Simulation summary

Task: estimate the r2SCAN with spin–orbit coupling result for TcSeS (space group F-43m).
Answer: valence split off energy 0.21 eV, valence spin splitting 2 meV and conduction spin splitting 0.00 meV

Task: estimate the r2SCAN with spin–orbit coupling result for NaPF6 (space group Fm-3m).
Answer: valence split off energy 0.035 eV, valence spin splitting 0.00 meV, valence spin splitting coefficient α 0.00 eV Å, conduction spin splitting 0.00 meV and conduction spin splitting coefficient α 0.00 eV Å

Q: What does r2SCAN with spin–orbit coupling give for CuInI3Br (space group P1)?
A: The valence split off energy is 0.30 eV, the valence spin splitting is 9 meV, the valence spin splitting coefficient α is 0.19 eV Å, the conduction spin splitting is 6 meV and the conduction spin splitting coefficient α is 0.30 eV Å.

Task: estimate the r2SCAN with spin–orbit coupling result for RbLiZnS2 (space group I-4m2).
Answer: valence split off energy 0.074 eV, valence spin splitting 0.00 meV and conduction spin splitting 0.00 meV